Computed values

Crystal	Symmetry	Case	Functional	Average phonon thermal conductivity at 300 K from Boltzmann transport with an ML potential [W m-1 K-1]	κ_L along the highest-κ_L direction (BTE, MLIP, 300 K) [W m-1 K-1]	MLIP-BTE phonon thermal conductivity at 300 K, minimised over all directions [W m-1 K-1]	max/min LTC anisotropy at 300 K (MLIP-BTE)	κ_L,avg (300 K, isotopically pure, BTE, MLIP) [W m-1 K-1]	avg. phonon linewidth/frequency (300 K, BTE, ML potential) [%]
ThTe2 (thorium ditelluride)	#164	temperature: 300	Boltzmann equation in PET-MAD, on a structure that the potential relaxed and DFT didn't	6.20	9.04	0.52	17.44	6.27	0.99